[r²SCAN] ZnIr3Sr3 (Cmcm, #63): mean atomic volume = 24 A^3/atom